{"compound": "CaAu6Ga", "space_group": "#123", "method": "r²SCAN", "remark": "elastically unstable", "density [g/cm³]": 13.2}
{"compound": "zirconium silicon oxide glass (Si/(Zr+Si) = 0.36)", "method": "r²SCAN+rVV10", "remark": "a learned potential made the glass", "density [g/cm³]": 4.37}
{"compound": "Hf2AlSi2", "space_group": "Immm", "method": "r²SCAN", "density [g/cm³]": 8.81, "energy above competing phases [meV/atom]": 15, "cohesive energy [eV/atom]": 5.80, "states at Fermi level [per eV per atom]": 0.39}
{"compound": "non-crystalline Mg–Ta–Ni (61 at.% Mg, 32 at.% Ta and 7 at.% Ni)", "method": "r²SCAN", "remark": "a learned potential made the glass", "density [g/cm³]": 6.308, "mean coordination": 12.203, "mean bond length [Å]": 3.040, "formation energy [eV/atom]": 0.167}
{"compound": "ZrLaOx glass (Zr:La = 80:20)", "method": "r²SCAN+rVV10", "remark": "a learned potential made the glass", "density [g/cm³]": 5.65}
{"compound": "WPdPt", "space_group": "#63", "method": "r²SCAN", "density [g/cm³]": 17.93, "mean distance to the nearest neighbour [Å]": 2.735, "lattice constant a [Å]": 2.741, "lattice constant b [Å]": 14.61, "lattice constant c [Å]": 4.488, "mean distance from the Pt site to its 12 nearest neighbours [Å]": 2.773}
{"compound": "CdGaAlS4", "space_group": "#82", "method": "r²SCAN+rVV10", "density [g/cm³]": 3.59, "energy above competing phases [meV/atom]": 1, "cohesive energy [eV/atom]": 3.91}
{"compound": "AgNiF6", "space_group": "#2", "method": "r²SCAN", "density [g/cm³]": 4.81, "energy above competing phases [meV/atom]": -19, "cohesive energy [eV/atom]": 3.18}
{"compound": "CdInSbTe", "space_group": "#160", "method": "r²SCAN+rVV10", "density [g/cm³]": 5.63, "energy above competing phases [meV/atom]": 134, "cohesive energy [eV/atom]": 2.54, "states at Fermi level [per eV per atom]": 0.10}
{"compound": "Zn0.58Ga0.22W0.2Ox glass", "method": "r²SCAN+rVV10", "remark": "a learned potential made the glass", "density [g/cm³]": 5.75}
{"compound": "Be2CdSe3", "space_group": "Cc", "method": "HSE06", "density [g/cm³]": 4.995, "mean distance to the nearest neighbour [Å]": 2.292, "lattice constant a [Å]": 6.670, "lattice constant b [Å]": 11.67, "lattice constant c [Å]": 6.602, "β of the conventional cell [°]": 108.1}
{"compound": "BaTi3Ga5", "space_group": "#123", "method": "r²SCAN", "density [g/cm³]": 5.70, "energy above competing phases [meV/atom]": 190, "cohesive energy [eV/atom]": 3.72, "states at Fermi level [per eV per atom]": 0.70}
{"compound": "NiZnAl4", "space_group": "#123", "system": "spin-unpolarized", "method": "r²SCAN", "density [g/cm³]": 4.47, "cohesive energy [eV/atom]": 3.61, "states at Fermi level [per eV per atom]": 0.381}
{"compound": "NiZnAl2", "space_group": "P4/mmm", "method": "r²SCAN", "density [g/cm³]": 5.47, "cohesive energy [eV/atom]": 3.59, "states at Fermi level [per eV per atom]": 0.42}
{"compound": "CrPt3", "space_group": "P63/mmc", "method": "PBEsol", "density [g/cm³]": 18.42, "mean distance to the nearest neighbour [Å]": 2.706, "lattice constant a [Å]": 5.453, "lattice constant c [Å]": 4.461, "mean distance from the Pt site to its 12 nearest neighbours [Å]": 2.730}
{"compound": "Hf-Si-O-N glass (cation ratio Hf:Si = 91:9, N/(N+O) = 0.22)", "method": "r²SCAN+rVV10", "remark": "a learned potential made the glass", "density [g/cm³]": 9.12}
{"compound": "W2PtRu", "space_group": "Amm2", "method": "r²SCAN", "density [g/cm³]": 18.36, "mean distance to the nearest neighbour [Å]": 2.713, "lattice constant a [Å]": 4.518, "lattice constant b [Å]": 5.470, "lattice constant c [Å]": 9.719, "mean distance from the Ru site to its 12 nearest neighbours [Å]": 2.769}
{"compound": "SrTeO4", "space_group": "I41/a", "method": "r²SCAN", "density [g/cm³]": 5.20, "energy above competing phases [meV/atom]": 48, "cohesive energy [eV/atom]": 4.49}
{"compound": "MgGeAs2 (magnesium germanium arsenide)", "space_group": "#122", "method": "HSE06", "density [g/cm³]": 4.144, "mean distance to the nearest neighbour [Å]": 2.483, "lattice constant a [Å]": 5.967, "lattice constant c [Å]": 11.11, "mean distance from Ge to its 4 nearest neighbours [Å]": 2.438}
{"compound": "CaPtTl2", "space_group": "#63", "method": "r²SCAN", "density [g/cm³]": 11.13, "energy above competing phases [meV/atom]": 31, "cohesive energy [eV/atom]": 3.50, "states at Fermi level [per eV per atom]": 0.41}
{"compound": "Si-Sr-O-N glass (cation ratio Si:Sr = 79:21, N/(N+O) = 0.23)", "method": "a learned potential", "density [g/cm³]": 2.995, "number density [atoms/nm³]": 71.694, "mean coordination of the cations": 4.608}
{"compound": "Cu5AuAs2", "space_group": "#139", "method": "r²SCAN", "density [g/cm³]": 5.711, "mean distance to the nearest neighbour [Å]": 2.288, "lattice constant a [Å]": 6.405, "lattice constant c [Å]": 9.419, "mean distance from Cu to its 2 nearest neighbours [Å]": 2.266, "mean distance from Au to its 2 nearest neighbours [Å]": 2.447}
{"compound": "InGa2Al3As6", "space_group": "#157", "method": "r²SCAN", "density [g/cm³]": 4.59, "energy above competing phases [meV/atom]": 14, "cohesive energy [eV/atom]": 3.52}
{"compound": "SnO", "space_group": "P63mc", "method": "r²SCAN", "density [g/cm³]": 5.15, "energy above competing phases [meV/atom]": 427, "cohesive energy [eV/atom]": 4.03, "observed": "SnO (P4/nmm): cohesive energy 833 kJ/mol, or 4.32 eV per atom (heats of formation); SnO (cubic or tetragonal): density 6.446 g/cm³"}
{"compound": "MnFe3PtCo", "space_group": "#25", "method": "PBEsol", "remark": "doubtful", "density [g/cm³]": 11.39, "mean distance to the nearest neighbour [Å]": 2.437, "lattice constant a [Å]": 2.567, "lattice constant b [Å]": 3.530, "lattice constant c [Å]": 7.666, "mean distance from the Co site to its 12 nearest neighbours [Å]": 2.507}
{"compound": "NbMn4Al8", "space_group": "#139", "method": "PBEsol", "density [g/cm³]": 4.97, "energy above competing phases [meV/atom]": 62, "states at Fermi level [per eV per atom]": 0.60}
{"compound": "Ba3Rh", "space_group": "Immm", "method": "r²SCAN", "density [g/cm³]": 4.41, "energy above competing phases [meV/atom]": 20, "cohesive energy [eV/atom]": 3.09, "states at Fermi level [per eV per atom]": 0.72}
{"compound": "indium antimonide-IV", "space_group": "#63", "method": "r²SCAN+rVV10", "density [g/cm³]": 7.03, "observed": "InSb (F-43m): density 5.76 g/cm³ (single crystal)"}
{"compound": "Ti3PtZn2", "space_group": "#164", "method": "r²SCAN", "density [g/cm³]": 8.448, "mean distance to the nearest neighbour [Å]": 2.667, "lattice constant a [Å]": 4.451, "lattice constant c [Å]": 5.377, "mean distance from the Ti site to its first shell of neighbours [Å]": 2.862}
{"compound": "TaAu2", "space_group": "#191", "method": "PBEsol", "density [g/cm³]": 18.72, "mean distance to the nearest neighbour [Å]": 2.698, "lattice constant a [Å]": 4.628, "lattice constant c [Å]": 2.750, "mean distance from the Ta site to its 14 nearest neighbours [Å]": 2.968}
{"compound": "Ge5P12Te5", "space_group": "#6", "method": "r²SCAN+rVV10", "density [g/cm³]": 4.36, "energy above competing phases [meV/atom]": 39, "cohesive energy [eV/atom]": 3.42, "states at Fermi level [per eV per atom]": 0.04}
{"compound": "Ta4V2FeRu", "space_group": "P4/mmm", "system": "2 + 2 superlattice", "method": "PBEsol", "density [g/cm³]": 13.68, "mean distance to the nearest neighbour [Å]": 2.677, "lattice constant a [Å]": 3.093, "lattice constant c [Å]": 24.93, "mean distance from Fe to its 8 nearest neighbours [Å]": 2.652, "mean distance from Ru to its 8 nearest neighbours [Å]": 2.719}